| formula | symmetry | system | theory | result |
|---|---|---|---|---|
| Sr2RhO4 | I41/acd | at 600 K | r2SCAN meta-GGA | lattice thermal conductivity (k_L) 1.8 W/(m K); lattice contribution to thermal conductivity in the isotopically pure limit 1.8 W/(m K); lattice thermal conductivity of a polycrystal with 100 nm grains 1.6 W/(m K); phononic thermal diffusivity 0.61 mm²/s; isochoric heat capacity Cv 2.88 MJ/(m³ K); heat-capacity-weighted anharmonic linewidth-to-frequency ratio in percent 7.2 |
| CoFeSi | Pnma | - | PBEsol+DMFT | maximum long-time d-shell magnetic moment in the paramagnetic phase 1.098 μ_B; maximum instantaneous local moment of a d shell 1.979 μ_B; mass enhancement m*/m 2.158 |